compound & space group & method & ratio of the density of states at the Fermi level to its mean on the emptier side & mean density of states on the emptier side [per eV per atom] \\
\hline
LaRh intermetallic & Cmcm, #63 & DFT-r2SCAN & 0.56 & 0.61 \\